Crystal	Space group	Case	Theory	Result	measured
La4Bi2N	I4/mmm, no. 139	-	r2SCAN+rVV10	convex hull distance ΔE_hull 71 meV per atom; E_coh 5.03 eV atom⁻¹; density of states at the Fermi level 0.57 per eV per atom; bare Sommerfeld coefficient 9.38 mJ/(mol K²); calculated density 7.77 g/cc; formation energy with SOC -1.180 eV atom⁻¹	-
ScRh6As4	P-6m2, no. 187	-	DFT-r2SCAN	convex hull distance ΔE_hull 28 meV per atom; E_coh 5.07 eV atom⁻¹; density of states at the Fermi level 0.50 per eV per atom; bare Sommerfeld coefficient 12.9 mJ/(mol K²); calculated density 9.54 g/cc	-
Ca2Ni2Si	C2/c	-	DFT-r2SCAN	convex hull distance ΔE_hull 19 meV per atom; E_coh 4.05 eV atom⁻¹; density of states at the Fermi level 0.51 per eV per atom; bare Sommerfeld coefficient 6.00 mJ/(mol K²); calculated density 4.03 g/cc	-
L12 TiIr3	Pm-3m	-	DFT-r2SCAN	orientation-averaged linear thermal expansion coefficient α_L(300 K) 6.743 ×10⁻⁶ K⁻¹; Grüneisen parameter at 300 K 2.331; constant-pressure heat capacity (Cp) at 300 K 97.56 J/(mol K); entropy at 298.15 K 132.48 J/(mol K)	-
Y2Co2In	Immm, no. 71	-	PBEsol+DMFT	electronic heat capacity coefficient 17.300 mJ/(mol K²)	-
V4CoIr5	P4/mmm, no. 123	-	DFT-r2SCAN	convex hull distance ΔE_hull 99 meV per atom; E_coh 6.34 eV atom⁻¹; density of states at the Fermi level 0.97 per eV per atom; bare Sommerfeld coefficient 22.9 mJ/(mol K²); calculated density 15.06 g/cc; formation energy with SOC -0.436 eV atom⁻¹	-
YNi2Ga	P63/mmc, no. 194	under biaxial strain of -4.5% in the (0001) plane	PBEsol+DMFT	electronic heat capacity coefficient 6.900 mJ/(mol K²)	-
FeCo3Al4	P4/mmm, no. 123	-	DFT-r2SCAN	convex hull distance ΔE_hull 9 meV per atom; E_coh 4.61 eV atom⁻¹; density of states at the Fermi level 0.22 per eV per atom; bare Sommerfeld coefficient 4.16 mJ/(mol K²); calculated density 6.06 g/cc	-
Pb2VO4	I4/mmm, no. 139	lattice parameters set to Ba2VO4 values	PBEsol+DMFT	electronic heat capacity coefficient 49.532 mJ/(mol K²)	-
Sr2Pt9Al16	Immm, no. 71	-	DFT-r2SCAN	convex hull distance ΔE_hull 0.0 meV per atom; E_coh 5.16 eV atom⁻¹; density of states at the Fermi level 0.32 per eV per atom; bare Sommerfeld coefficient 20.2 mJ/(mol K²); calculated density 8.54 g/cc; formation energy with SOC -0.997 eV atom⁻¹	-
SrW6S8	R-3, no. 148	-	DFT-r2SCAN	convex hull distance ΔE_hull 131 meV per atom; E_coh 5.71 eV atom⁻¹; density of states at the Fermi level 0.60 per eV per atom; bare Sommerfeld coefficient 21.3 mJ/(mol K²); calculated density 8.32 g/cc; formation energy with SOC -0.811 eV atom⁻¹	-
La2Co2Ge2N	C2/m, no. 12	-	DFT-r2SCAN	convex hull distance ΔE_hull 58 meV per atom; E_coh 5.03 eV atom⁻¹; density of states at the Fermi level 0.42 per eV per atom; bare Sommerfeld coefficient 6.86 mJ/(mol K²); calculated density 7.25 g/cc	-
orthorhombic KBF4	-	-	DFT-r2SCAN	phonon contribution to the entropy (T = 50 K) 23.4 J/(mol K); phonon contribution to the entropy (T = 100 K) 60.0 J/(mol K); phonon contribution to the entropy (T = 200 K) 114.0 J/(mol K); phonon contribution to the entropy (T = 298 K) 154.2 J/(mol K); phonon contribution to the entropy (T = 600 K) 238.8 J/(mol K); phonon contribution to the entropy (T = 1000 K) 309.6 J/(mol K)	standard entropy = 130 J/(mol K) (orthorhombic, 298 K)
MoW3NiSi7	Pmm2, no. 25	-	PBEsol+DMFT	electronic heat capacity coefficient 18.42 mJ/(mol K²)	-
Sc5NbZn4	P4/mmm, no. 123	-	DFT-r2SCAN	convex hull distance ΔE_hull 61 meV per atom; E_coh 3.52 eV atom⁻¹; density of states at the Fermi level 0.81 per eV per atom; bare Sommerfeld coefficient 19.0 mJ/(mol K²); calculated density 5.09 g/cc	-
Fe4Al3Si	P4/mmm	-	DFT-r2SCAN	phonon contribution to the entropy (T = 50 K) 6.4 J/(mol K); phonon contribution to the entropy (T = 100 K) 35.2 J/(mol K); phonon contribution to the entropy (T = 200 K) 112.0 J/(mol K); phonon contribution to the entropy (T = 298 K) 176.0 J/(mol K); phonon contribution to the entropy (T = 600 K) 304.0 J/(mol K); phonon contribution to the entropy (T = 1000 K) 404.0 J/(mol K)	-
Sc5ZrIn3	P63/mcm, no. 193	-	DFT-r2SCAN	convex hull distance ΔE_hull 0.0 meV per atom; E_coh 4.13 eV atom⁻¹; density of states at the Fermi level 0.69 per eV per atom; bare Sommerfeld coefficient 14.58 mJ/(mol K²); calculated density 5.32 g/cc	-
SrMgAu2Al	I-4m2, no. 119	-	DFT-r2SCAN	convex hull distance ΔE_hull 7 meV per atom; E_coh 3.46 eV atom⁻¹; density of states at the Fermi level 0.52 per eV per atom; bare Sommerfeld coefficient 6.10 mJ/(mol K²); calculated density 7.88 g/cc; formation energy with SOC -0.697 eV atom⁻¹	-
Tutton salt Tl2Mg(SeO4)2·6H2O	-	-	DFT-r2SCAN	isochoric molar heat capacity at 50 K 127 J/(mol K); isochoric molar heat capacity at 100 K 220 J/(mol K); isochoric molar heat capacity at 200 K 350 J/(mol K); isochoric molar heat capacity at 298 K 440 J/(mol K); isochoric molar heat capacity at 600 K 577 J/(mol K); isochoric molar heat capacity at 1000 K 648 J/(mol K)	-
Zr3NbTe8	R-3m, no. 166	-	r2SCAN+rVV10	convex hull distance ΔE_hull 44 meV per atom; E_coh 4.61 eV atom⁻¹; density of states at the Fermi level 0.37 per eV per atom; bare Sommerfeld coefficient 10.6 mJ/(mol K²); calculated density 6.26 g/cc; formation energy with SOC -0.880 eV atom⁻¹	-
ZrCoZn3	P21/m, no. 11	-	DFT-r2SCAN	convex hull distance ΔE_hull 88 meV per atom; E_coh 3.14 eV atom⁻¹; density of states at the Fermi level 0.49 per eV per atom; bare Sommerfeld coefficient 5.75 mJ/(mol K²); calculated density 7.58 g/cc	-
TiFeNiPt	Pmmm, no. 47	-	DFT-r2SCAN	convex hull distance ΔE_hull 30 meV per atom; E_coh 5.48 eV atom⁻¹; density of states at the Fermi level 0.34 per eV per atom; bare Sommerfeld coefficient 3.20 mJ/(mol K²); calculated density 11.33 g/cc; formation energy with SOC -0.555 eV atom⁻¹	-
Ag3In5	P63/mcm, no. 193	-	DFT-r2SCAN	convex hull distance ΔE_hull 109 meV per atom; E_coh 2.53 eV atom⁻¹; density of states at the Fermi level 0.30 per eV per atom; bare Sommerfeld coefficient 5.68 mJ/(mol K²); calculated density 8.24 g/cc	-
Fe3InGe2	P6/mmm, no. 191	-	DFT-r2SCAN	convex hull distance ΔE_hull 58 meV per atom; E_coh 4.02 eV atom⁻¹; density of states at the Fermi level 0.35 per eV per atom; bare Sommerfeld coefficient 4.92 mJ/(mol K²); calculated density 7.61 g/cc	-